Computed values

| formula | space group | case | measured | method | result |
|---|---|---|---|---|---|
| In3As2 | No. 164 | - | - | GGA-PBEsol | lowest optical-branch frequency at the BZ center (negative for an imaginary mode) 58.69 cm^-1 |
| CsH2I | No. 59 | +2.4% biaxial strain parallel to (001) | - | r²SCAN | lowest optical-branch frequency at the BZ center (negative for an imaginary mode) -153.7 cm^-1; average electronic part of the relative permittivity 2.601; long-wavelength index of refraction (isotropic average) 1.613 |
| SrLaPd2 | No. 123 | - | - | GAM | lowest optical-branch frequency at the BZ center (negative for an imaginary mode) 60.53 cm^-1 |
| calcium titanate-type magnesium aluminium oxide | - | - | MgAl2O4 (spinel, Fd-3m): thermal conductivity = 0.15 W/(cm K) (single crystal, 298 K) | r²SCAN | lowest optical-branch frequency at the BZ center (negative for an imaginary mode) 117.7 cm^-1; orientation-averaged phonon thermal conductivity at 300 K 15.39 W/(m K); mean κ_lat of the monoisotopic crystal at T = 300 K 15.56 W/(m K) |
| MgHg2ZnTe4 | No. 156 | - | - | HSE | lowest optical-branch frequency at the BZ center (negative for an imaginary mode) 21.19 cm^-1 |
| Pd9InSb2 | No. 164 | at the lattice parameters of Ni9InSb2 | - | r²SCAN | lowest optical-branch frequency at the BZ center (negative for an imaginary mode) 108.8 cm^-1 |
| delta-gallium sesquioxide | - | at 6 GPa | Ga2O3 (C2/m) at ambient pressure: refractive index = 1.92 (at 589 nm); Ga2O3 (β, C2/m) at ambient pressure: electronic permittivity = 3.53 | r2SCAN+D3(BJ) | lowest optical-branch frequency at the BZ center (negative for an imaginary mode) 149.9 cm^-1; average electronic part of the relative permittivity 3.845; long-wavelength index of refraction (isotropic average) 1.961; birefringence (n_e − n_o) 0.000 |
| Rh2ZnAl | No. 225 | uniaxial ε_[001] = +2%, ε_⊥ = 0 | - | SOGGA11 | lowest optical-branch frequency at the BZ center (negative for an imaginary mode) 163.7 cm^-1 |
| mercuric peroxide | No. 205 | at 10 GPa | - | MACE-MPA-0 (machine-learned potential) | lowest optical-branch frequency at the BZ center (negative for an imaginary mode) 17.40 cm^-1 |
| InAl2N3 | No. 156 | at 3 GPa | - | r²SCAN | lowest optical-branch frequency at the BZ center (negative for an imaginary mode) 110.3 cm^-1; orientation-averaged phonon thermal conductivity at 300 K 91.47 W/(m K); phonon thermal conductivity κ_ph in the plane normal to c at 300 K 113.0 W/(m K); c-axis component of the lattice thermal conductivity tensor at 300 K 48.30 W/(m K); mean κ_lat of the monoisotopic crystal at T = 300 K 92.07 W/(m K) |
| gadolinium(III) arsenate | No. 141 | shear strain of +1.12% between the [110] and [001] directions | - | PET-OMat-S (machine-learned potential) | lowest optical-branch frequency at the BZ center (negative for an imaginary mode) 84.93 cm^-1 |
| Sr4GeS5 | No. 79 | at 1 GPa | - | HSE | lowest optical-branch frequency at the BZ center (negative for an imaginary mode) -30.68 cm^-1 |
| RuPd2NiGe2 | P-4m2 | +1.5% uniaxial strain along [001] | - | GGA-PBEsol | lowest optical-branch frequency at the BZ center (negative for an imaginary mode) 84.70 cm^-1 |
| CdZn5Te6 | No. 160 | - | - | r²SCAN | lowest optical-branch frequency at the BZ center (negative for an imaginary mode) 23.57 cm^-1; orientation-averaged phonon thermal conductivity at 300 K 7.186 W/(m K); phonon thermal conductivity κ_ph in the plane normal to c at 300 K 8.161 W/(m K); c-axis component of the lattice thermal conductivity tensor at 300 K 5.236 W/(m K); mean κ_lat of the monoisotopic crystal at T = 300 K 7.385 W/(m K) |
| Y4Ni4Ga | No. 12 | - | - | SevenNet-0 (machine-learned potential) | lowest optical-branch frequency at the BZ center (negative for an imaginary mode) 67.66 cm^-1 |
| Zr2HfS2Se4 | No. 156 | - | - | r2SCAN+rVV10 | lowest optical-branch frequency at the BZ center (negative for an imaginary mode) 19.59 cm^-1 |